First-principles data

CoY8 in P-62m, no. 189
functional: r²SCAN
magnetic moment: 0.00 Bohr magnetons per atom

MgO6SnTe in P321, no. 150
functional: r²SCAN
ΔHf: -1.83 eV/atom

Au3Bi2KRb2 in R-3m, no. 166
functional: GGA-PBEsol
calculated lowest direct band-gap energy E_dir: 1.103 eV

AlN glass, electrons trapped by the film itself
functional: HSE
remark: this method failed its lab check in oxides; a learned potential made the glass
site-to-site standard deviation of the ε(0/-1) transition level relative to the valence band maximum: 0.23 eV
site-to-site standard deviation of the ε(-1/-2) transition level relative to the valence band maximum: 0.43 eV
site-to-site standard deviation of the ε(0/-2) transition level relative to the valence band maximum: 0.26 eV

AuHoIn in P-62m, no. 189
functional: r²SCAN
phonon energy at 50% accumulation of the 77 K electrical resistivity: 6.8 meV

Bi3SbS3 in P21/m, +2% biaxial strain in the (100) plane
functional: r²SCAN
V/N: 32.3 Å³ per atom

Sb(HF2)F4 in C2/m
functional: r2SCAN+rVV10
conduction-band effective mass: 0.89 m_0

D03 LaMg3(111)/cubic SiC2N4(111) stack
functional: r2SCAN+rVV10
shortest interatomic distance across the interface: 2.25 Å

β-YSF(0001)/emplectite BiCuS2(100) stack
functional: r2SCAN+rVV10
separation work: 0.612 J m⁻²
shortest interatomic distance across the interface: 2.54 Å
dipole potential step across the interface: 1.48 eV

CuS3TlZr in Cmcm, no. 63
functional: r²SCAN
V/N: 21.7 Å³ per atom

AsBiCaMg2 in P3m1, no. 156
functional: r²SCAN
direction-averaged hole mass mh (harmonic mean): 0.227 m_0
VRH shear modulus G: 31.54 GPa
polycrystalline Young's modulus (Hill): 77.03 GPa
elastic modulus C11: 89.61 GPa
elastic modulus C12: 31.67 GPa

CrFeGeSi in P4/nmm, no. 129, m/n superlattice, m = 1, n = 1
functional: GGA-PBEsol
ΔHf: -0.12 eV/atom

Pb2CdUO8 in Pmmm
functional: r²SCAN
incompressibility: 132 GPa

BiBr6Tl3 in P21/c, no. 14
functional: r2SCAN+rVV10
⟨V_Bader⟩(Tl): 31.8 Å3
⟨V_Bader⟩(Bi): 21.8 Å3
⟨V_Bader⟩(Br): 38.4 Å3

monoclinic LaO4Ta, W dopant on a Ta site (W(Ta))
functional: HSE
charge-state transition level (0/+) referenced to the VBM: 3.74 eV
charge-state transition level (0/+) under the CBM: 1.29 eV
charge-state transition level (-/0) referenced to the VBM: 4.06 eV
charge-state transition level (-/0) under the CBM: 0.96 eV
charge-state transition level (2-/-) referenced to the VBM: 4.76 eV
charge-state transition level (2-/-) under the CBM: 0.27 eV

C2Nb2Zr in R3m, no. 160
functional: r²SCAN
magnetic moment: 0.00 Bohr magnetons per atom